Calculated properties

HSE06 predicts that rhombohedral MoPbF$_6$ (R$\bar{3}$) has a volume of the conventional unit cell (hexagonal axes) of 500.2 Å³ and a number of atoms in the cell of 24.

PBEsol predicts that rhombohedral Zn$_2$CuLa (R3m) has a cell volume (hexagonal axes) of 234.0 Å³, a number of atoms in the cell of 12 and a volume per atom of 19.50 Å³.

PBEsol predicts that In2GaP3 (P3m1) has a unit cell volume (6 atoms) of 141.6 Å³.

PBE predicts that orthorhombic MnPrB$_3$C (Pbam) has a volume of the conventional unit cell (24 atoms) of 241.7 Å³.

r2SCAN gives monoclinic AlTa$_5$ (C2/m) a cell volume (Z = 2) of 213.1 Å³.

HSE06 gives Sr2La2O5 (Cmcm) a cell volume of 627.1 Å³ and a number of atoms in the cell of 36.

r2SCAN gives tetragonal ZnIr$_3$Cr$_2$ (P4/mmm) a volume of the conventional unit cell (Z = 1) of 81.48 Å³.

vdW-DF predicts that tetragonal tungsten digermanide (WGe$_2$) (I4/mmm) has a cell volume V (6 atoms) of 98.14 Å³.